Simulation summary

## cubic SrS (100)/cubic ZrO$_2$ (111) stack
r2SCAN+rVV10 with HSE06 band edges results
valence band step from the substrate to the film: 1.69 eV
conduction band step from the substrate to the film: 0.109 eV

## F-43m InSb(110) on Imma MgB7(011)
r2SCAN+rVV10 with HSE06 band edges results
valence band step from the substrate to the film: 0.53 eV
conduction band step from the substrate to the film: -1.54 eV

## tetragonal CaGeN$_2$ (110)/tetragonal Ga$_2$AsP (100) [zincblende (110)] stack, fit 2
r2SCAN+rVV10 with HSE06 band edges results
valence band step from the substrate to the film: -1.19 eV
conduction band step from the substrate to the film: 1.06 eV

## rhombohedral GeSb$_2$Te$_4$ (0001)/tetragonal BaO$_2$ (001) stack
r2SCAN+rVV10 with HSE06 band edges results
valence band step from the substrate to the film: 0.94 eV